DFT results

G₀W₀@HSE06 gives Ta2VO6 in P4_2/mnm a minimum spin-conserving direct band gap (HSE06+G0W0) of 1.50 eV, a splitting between majority- and minority-spin conduction band edges in HSE06-based G0W0 of 0.00 eV, a G0W0 quasiparticle band gap with an HSE06 starting point of 1.50 eV and a splitting between majority- and minority-spin valence band edges in HSE06-based G0W0 of 0.00 eV.